CaAl12Si4O27 (space group P-3), holes by r2SCAN + spin-orbit coupling (remark: The holes are so heavy that they may hop rather than move in bands, which the calculation assumes) → thermoelectric power at 900 K and a carrier density of 1e+18 cm⁻³ 881 uV/K, thermoelectric power at 900 K and a carrier density of 1e+19 cm⁻³ 683 uV/K, thermoelectric power at 900 K and a carrier density of 1e+20 cm⁻³ 484 uV/K, thermoelectric power at 900 K and a carrier density of 1e+21 cm⁻³ 286 uV/K
ordered Mg0.5Cd0.5Te (space group Pmn21), electrons by r2SCAN + spin-orbit coupling → thermoelectric power at 900 K and a carrier density of 1e+18 cm⁻³ -418 uV/K, thermoelectric power at 900 K and a carrier density of 1e+19 cm⁻³ -229 uV/K, thermoelectric power at 900 K and a carrier density of 1e+20 cm⁻³ -106 uV/K